DFT results

- rhombohedral Sn2Ge5Te7 (space group R-3m), [0001] axis strained uniaxially by -1%: DFT (r2SCAN) mean transverse strain ε_trans 0.345 %
- A-type Y2O3 (space group P-3m1), -3.6% uniaxial strain along [1-100]: hybrid DFT (HSE06) mean transverse strain ε_trans 1.769 %
- trigonal SnGe6C (space group P3m1), [0001] axis strained uniaxially by +0.75%: DFT (r2SCAN) mean transverse strain ε_trans -0.126 %
- Ruddlesden-Popper Ba2SnO4, [001] axis strained uniaxially by +0.5%: hybrid DFT (HSE06) mean transverse strain ε_trans -0.149 %